Computed values

## tetragonal Au₂NiTa [P4mm]
r²SCAN results
spectral position of the reflectivity minimum: 460 nm
reflectivity at the dip wavelength: 43 %

## orthorhombic ordered Ge₁.₅Si₁.₅C [Pmm2]
HSE12s results
lowest q = 0 optical phonon frequency ν_opt (minus sign if imaginary): 96.26 cm-1

## β-Al₂O₄Sr [P6₃], valence-band holes
HSE06 + SOC results
maximum power factor per unit relaxation time (PF/τ) at 300 K: 4.9 ×10¹⁰ W/(m K² s)

## orthorhombic Ag₃Zn₄ [Immm]
r²SCAN results
stiffness matrix element C11: 132 GPa
stiffness matrix element C12: 105 GPa
stiffness matrix element C13: 85.1 GPa
stiffness matrix element C22: 101 GPa
stiffness matrix element C23: 107 GPa
stiffness matrix element C33: 131 GPa

## Pd6AuZn2 [Fmmm]
r²SCAN results
remark: metallic, and in good metals electrons carry most of the heat
K/μ: 3.75
longitudinal speed of sound: 4.35 km s⁻¹
sound velocity vT (shear mode): 1.93 km s⁻¹
average sound velocity: 2.18 km s⁻¹
ΘD: 264 K
κph,min: 0.76 W/(m·K)

## monoclinic CdCsS₃Sb [P2₁/m]
r2SCAN+rVV10 results
formation energy: -0.8 eV atom⁻¹

## trigonal As₂Cs₂O₈Zr [P-3]
r²SCAN results
theoretical minimum direct band gap: 4.99 eV

## trigonal Mn₃Nb₆O₁₁ [P-3m1]
r2SCAN+U with the gap of HSE06, with independent particles results
extinction coefficient κ of the film at a wavelength of 193 nm: 1.25
optical constant n of the film at a wavelength of 193 nm: 1.96